formula; symmetry; method; result
GaIn₂Ag; Amm2, No. 38; r²SCAN; "unit-cell volume 175.8 Å³; number of atoms in the cell 8"
BaPbSrBN₃; I4/mmm, No. 139; r²SCAN; "unit-cell volume 532.9 Å³; number of atoms in the cell 28; volume per atom 19.03 Å³"
Cs5CuSb2; R-3m; PBEsol; "unit-cell volume (hexagonal axes, 24 atoms) 1018 Å³; volume per atom 42.42 Å³"
Cs₃SbCl₂F₆; C2/m, No. 12; r²SCAN; unit-cell volume (Z = 2) 711.8 Å³